## MoZrTiN3 in I4mm
DFT (PBEsol) results
remark: without LO-TO splitting
highest zone-center phonon frequency: 616 cm⁻¹

## RbWMoBr7 in P1
r2SCAN+rVV10 results
density: 5.42 g/cm³
energy above competing phases: 47 meV/atom
cohesive energy: 3.47 eV/atom

## YScAl2O6 in C2/c, no spin
DFT (PBE) results
calculated band gap: 4.60 eV

## AgCuSn2 in P-3m1
revPBE results
elastic Debye temperature: 199.4 K

## Ti2WOs3Si3 in Ima2
DFT (PBE) results
density: 12.00 g/cm³
energy above competing phases: 51 meV/atom
cohesive energy: 6.98 eV/atom
states at Fermi level: 0.50 per eV per atom

## ordered Rb0.5K0.5IO2F2 in P21
r2SCAN+rVV10 results
lowest optical vibration at Γ: 38 cm⁻¹
highest vibration at Γ, with the longitudinal shift: 850 cm⁻¹
mean frequency of the polar vibrations: 81 cm⁻¹

## InSn2Ta3O10 in P4/mmm
r2SCAN meta-GGA results
volume: 14.6 Å³ per atom

## Eu3B2N4 in Immm
r2SCAN meta-GGA results
density: 6.67 g/cm³
energy above competing phases: 18 meV/atom
cohesive energy: 5.51 eV/atom
states at Fermi level: 0.69 per eV per atom

## Tl2BaSnSe4 in I-42m
r2SCAN meta-GGA results
electronic permittivity: 7.54
lowest optical vibration: 22 cm⁻¹
highest vibration at Γ, with the longitudinal shift: 227 cm⁻¹
frequency of Ba with the other atoms held: 79 cm⁻¹

## AgGaTe2 in I-42d, (110) surface, 4.5 Å film
DFT-LDA results
surface ionization energy: 5.79 eV

## hexagonal lanthanum oxide
DFT (PBEsol) results
lowest optical phonon at the zone centre (negative if imaginary): 103.9 cm⁻¹
mean lattice thermal conductivity at 300 K: 4.071 W/(m K)
lattice thermal conductivity across the c axis at 300 K: 4.123 W/(m K)
lattice thermal conductivity along the c axis at 300 K: 3.967 W/(m K)
mean lattice thermal conductivity at 300 K with a single isotope of each element: 4.072 W/(m K)

## CsCl-type TaW
DFT (PBEsol) results
formation energy: -0.10 eV per atom

## Na2Sc3Au4 in I4/mmm
r2SCAN+rVV10 results
net magnetic moment: 0.00 μB per atom

## BaCd2Sb2 in P-3m1
HSEsol results
volume: 31.4 Å³ per atom

## Ruddlesden-Popper Ba2SnO4 in I4/mmm, +1.6% uniaxial strain along [001], other dimensions held
WC results
calculated band gap: 2.65 eV

## K3AlZrBr10 in P1
r2SCAN meta-GGA results
density: 3.08 g/cm³
energy above competing phases: 25 meV/atom
cohesive energy: 3.39 eV/atom